DFT results

SevenNet-l3i5 (machine-learned potential) predicts that Mn7CuN2 in P4/mmm, tetragonal has an average volume per atom of 10.7 Å3/atom. r2SCAN gives RbHfTiN3 in Cmcm, orthorhombic an average volume per atom of 14.3 Å3/atom. r2SCAN predicts that MnFeNi4GaSi in P4mm, tetragonal ((2+2) SL) (remark: doubtful: it relaxed to a cell whose proportions differ from the given one's by over 8%) has an average volume per atom of 11.5 Å3/atom. r2SCAN predicts that BaTa2V2O11 in R-3m has an average volume per atom of 15.7 Å3/atom.